Calculated properties

hexagonal AuInS2 (P63/mmc, #194) was studied in r2SCAN shifted to the HSE06 gap, where its refractive index at 589 nm (E ⊥ c) equals 2.63 and its refractive index along the c axis at 589 nm equals 2.99.